triclinic PdSb7Te16F48 [P1]; r2SCAN+rVV10; shear modulus 9 GPa; Young's modulus 23 GPa
triclinic Ca6Si3O11(OH)2 [P-1]; r2SCAN shifted to the HSE06 gap; refractive index at long wavelengths 1.66; electronic permittivity 2.76; refractive index at 589 nm 1.68; birefringence at long wavelengths 0.013; birefringence at 589 nm 0.014; Abbe number 63; vs expt.: refractive index = 1.661 (dellaite, at 589 nm, triclinic)
tetragonal CrRhSbO6 [P4_2nm]; r2SCAN+U; field gradient Vzz (Sb) 6.09 ×10²¹ V/m²; field gradient's asymmetry (Sb) 0.38; quadrupole coupling size (Sb) 79.9 MHz; highest NQR line (Sb) 23.3 MHz
cubic ScFeNiAl [F-43m]; r²SCAN; magnetic moment 0.00 μB per atom
zinc-blende ZnSe, Cl-vacancy pair (Cl_{Se}–Vac_{Zn}); HSE; binding energy (positive if they attract) (Fermi level at mid-gap) 1.32 eV; binding energy (positive if they attract) (Fermi level at the conduction band's bottom) 1.32 eV; binding energy (positive if they attract) (between neutral defects) 2.81 eV
triclinic C16H12N8S2 [P-1]; r2SCAN+rVV10 shifted to the HSE06 gap; refractive index at 589 nm (at 21° from b) 1.79; refractive index at 589 nm (at 43° from c) 2.14; refractive index at 589 nm (at 48° from c) 2.47
monoclinic Cs3LiIrO4 [C2/c]; r²SCAN; volume 20.6 Å³ per atom
orthorhombic ordered Mg0.25Cd0.75Te [Amm2], Cd-on-Te antisite defect (Cd_{Te}), site 4d at 0 0.25 0.88, in the growth that favours it most; r2SCAN+rVV10 with HSE06 band edges (remark: further charges may be stable); formation energy with Fermi level in mid gap 2.35 eV
rhombohedral LiCuMg11Zn15Te27 [R3m]; r²SCAN; volume 30.0 Å³ per atom
AgCu2TaSe4 [P-42m], Sm on Ag's site; HSE (remark: 4f levels left out); transition level above valence band (+2/+1) 0.73 eV; transition level below conduction band (+2/+1) 1.58 eV; transition level above valence band (+1/0) 1.57 eV; transition level below conduction band (+1/0) 0.74 eV; transition level above valence band (0/-1) 2.17 eV; transition level below conduction band (0/-1) 0.14 eV
SiZrAlOxNy glass (Si:Zr:Al = 66:22:12, O:N = 34:66); r2SCAN+rVV10 (remark: a learned potential made the glass; this method failed its lab check; its conductivities tend to be low); Allen-Feldman thermal conductivity at 300 K 1.01 W/(m K); thermal diffusivity at 300 K 0.477 mm²/s
tetragonal ScPdSn2 [P4/mmm]; r²SCAN; reflectance (450 nm) 58 %; reflectance (550 nm) 59 %; reflectance (633 nm) 59 %; reflectance (650 nm) 59 %
ScGeS [P4/nmm], on the lattice of YGeS; r²SCAN; resistivity times mean free path, ρλ (along c) 105.8 10⁻¹⁶ Ω m²
Li2BaMg(PO4)2 [P-3]; HSE; electronic permittivity 2.75; refractive index 1.66; birefringence 0.019; reflectance below the gap 0.061; electronic polarisability 13.7 Å³ per formula unit
K2Tl2SnO6 [C2/m]; r2SCAN+SOC; valence spin splitting 0.00 meV; valence spin splitting coefficient α 0.00 eV Å; conduction spin splitting 0.00 meV; conduction spin splitting coefficient α 0.00 eV Å
monoclinic Tl3ScSb2S6 [C2/m]; HSE; calculated band gap 1.21 eV
monoclinic C2H4N12 [P2_1/c]; r2SCAN+rVV10; gap slope with pressure -111 meV/GPa; calculated gap slope with log volume 1.61 eV; hydrostatic bulk modulus 14.5 GPa
monoclinic Cs2Mn3I8 [C2/m]; r2SCAN+U+rVV10; largest spin moment within a sphere 4.62 μB
Cu5AgZnO8 [Immm]; r²SCAN; density of states within about 0.4 eV of the Fermi level 0.463 states/eV per atom
monoclinic Mg2Ag3Ga4 [C2/m]; r²SCAN; interband ε2 (3 eV) 11; interband ε2 (5 eV) 2.7
triclinic Y3BiO7 [P-1]; r²SCAN; highest phonon frequency 686 cm-1; mean phonon frequency 321 cm-1; Debye temperature of the mean phonon frequency 615 K; widest phonon gap 0 cm-1; zero point energy 59.7 meV/atom; isochoric specific heat at 298 K 0.374 J/(g K)
hexagonal Ti4GeSbN2 [P-6m2]; r²SCAN; resistivity times mean free path along worst axis 23.6 ×10⁻¹⁶ Ω m²
orthorhombic ordered Sn0.5Ge0.5Se2 [Cmmm]; LDA; density of states within about 0.2 eV of the Fermi level 0.427 states/eV per atom
triclinic C16H13FO3S [P-1]; r2SCAN+rVV10 shifted to the HSE06 gap; refractive index at 589 nm (at 10° from a) 1.70; refractive index at 589 nm (at 31° from b) 1.80; refractive index at 589 nm (at 28° from c) 1.99